formula, symmetry, case, theory, remark, energy relative to the I4̄2m ordering with 75% unlike pairs [meV/atom]
Ni₃Pt₅Si₄ (nickel platinum silicide), I4̄2m, "ordering with I4̄2m symmetry, 58% of pairs unlike", LAK, doubtful: it includes the strain energy of another functional's geometry, 31.49